Computed values

1. NbPd8Zn2 (C2/m): r²SCAN dNN(Pd–Zn) 2.60 Å, dNN(Nb–Pd) 2.69 Å
2. tetragonal BaMgZnSn₂ (I4̄m2): r²SCAN formation energy per atom -0.49 eV per atom
3. VGe (P213): r²SCAN atomic volume 14.2 Å^3/atom
4. hexagonal BaCuP (P6₃/mmc), electrons in the conduction band: HSE06 + SOC maximum PF/τ at 300 K with a Seebeck coefficient of at least 100 μV/K in magnitude 6.7 ×10¹⁰ W/(m K² s), maximum PF/τ at 600 K with a Seebeck coefficient of at least 100 μV/K in magnitude 18 ×10¹⁰ W/(m K² s), maximum PF/τ at 900 K with a Seebeck coefficient of at least 100 μV/K in magnitude 33 ×10¹⁰ W/(m K² s)
5. cubic HgAl₂S₄ (Fd3̄m): Meep, on r2SCAN with the gap of HSE06 zone efficiency of a planar lens at 532 nm 75 %
6. Y/Si (100) interface: r2SCAN with HSE06 band edges (remark: this method failed a lab check: a barrier's change between two contacts on one III–V crystal; this method failed a lab check: a barrier's change between two nitrides or other such compounds on Si or Ge) n-type barrier height 0.12 eV, p-type barrier height 0.99 eV [experiment: Y on Si: Schottky barrier for electrons 0.4 eV (n-type), Schottky barrier for holes 0.7 eV (p-type)]
7. trigonal Zn₂SeS (P3m1): r²SCAN ab-plane hole mass 0.70 m_0, m*h,∥c 2.0 m_0
8. rhombohedral CdSnO₃ (R3c): PET-OMAD-S (machine-learned potential) atomic volume 12.4 Å^3/atom
9. trigonal LiAgRhF₆ (P3̄1c): r²SCAN plasma frequency 1.16 eV, r.m.s. Fermi speed 1.35 ×10⁵ m/s, ρ0λ product 52.9 ×10⁻¹⁶ Ω m², minimum plasma frequency 0.97 eV, Drude plasma energy (maximum over directions) 1.47 eV, resistivity × MFP along the best axis 35.1 ×10⁻¹⁶ Ω m²
10. Sb₂S₃ (100) with a BaAu₂P₄ (111) overlayer: r2SCAN+rVV10 with HSE06 band edges VBO (film − the substrate) 1.04 eV, CBO (film − the substrate) 0.02 eV
11. trigonal MgZn₅S₃Te₃ (P3m1), under uniaxial strain of +1.5% in the [112̄0] direction: GGA-PBEsol average strain perpendicular to the loading direction -0.453 %
12. monoclinic Bi₃ScSe₆ (P2₁/m), (100)-oriented surface, BiSe termination above Se, from the bulk band edges: HSE CBM depth below vacuum 3.67 eV
13. rhombohedral PaOAt₂ (R3m): r2SCAN+rVV10 effective density of states at the valence band edge at 300 K 3.1e+19 per cm³, E(VB) − E(VB−1) in the spin channel of the valence-band maximum 2.70 eV, ΔE to VB top of opposite spin 0.74 eV
14. monoclinic Tc₃Se₄I (P2₁/c), Te dopant on an I site (Te_I), growth conditions most conducive to defect formation: r2SCAN+rVV10 with HSE06 band edges formation energy E_f of the defect with charge +1 for a Fermi level at the top of the valence band 0.09 eV, formation energy E_f of the defect with charge 0 for a Fermi level at the top of the valence band 0.09 eV, formation energy E_f of the defect with charge -1 for a Fermi level at the top of the valence band 1.14 eV
15. monoclinic TbYSi₂O₇ (C2): HSE (remark: 4f levels left out) computed band gap 6.54 eV
16. orthorhombic MnCoPt₃ (Cmcm): r²SCAN bulk resistivity times mean free path along the axis where the product is largest 37.7 ×10⁻¹⁶ Ω m²
17. La6Ru2Ga (C2/m): r²SCAN electron occupation of the 4s subshell per gallium atom 1.3, barycentre of the filled part of the Ga 4s band referenced to the Fermi energy -5.77 eV, electron occupation of the 4p subshell per gallium atom 2.2, barycentre of the filled part of the Ga 4p band referenced to the Fermi energy -1.21 eV
18. triclinic NiS₆Br₂ (P1̄): r2SCAN+rVV10 formation energy per atom -0.13 eV per atom
19. orthorhombic Cs₂NaScSb₂ (Ibam), recoil-free γ-ray resonance absorption by antimony-121: r2SCAN+rVV10 isomer shift at Sb nuclei (InSb standard) 1.20 mm/s, e²qQ for Sb -3.77 mm/s, Vzz at the Sb nucleus 8.60 ×10²¹ V/m², (Vxx − Vyy)/Vzz at the Sb site 0.15
20. Ag2Zn9Ga (P4/mmm): r²SCAN electron occupation of the 4p subshell per gallium atom 3.4, barycentre of the filled part of the Ga 4p band referenced to the Fermi energy -4.15 eV
21. P-3m1 Sb2Te(0001) on Fd-3m La2Zr2O7(110): r2SCAN+rVV10 (remark: this method failed a lab check: work of separation) interface separation energy 0.280 J/m^2
22. tetragonal Sc₄TiCo₅ (P4/mmm): r²SCAN Vzz at the Ti nucleus 1.25 ×10²¹ V/m², (Vxx − Vyy)/Vzz at the Ti site 0.00, magnitude of the Ti quadrupole coupling constant 7.49 MHz, highest nuclear quadrupole resonance frequency of titanium 1.60 MHz
23. monoclinic Be₂Pb₂P₃Sb (C2), in the Be₂Sn₂P₃Sb lattice: optB88-vdW computed band gap 0.00 eV
24. tetragonal CuPS₃ (P4₂/mnm), at a pressure of 1 GPa: SevenNet-l3i5 (machine-learned potential) atomic volume 21.0 Å^3/atom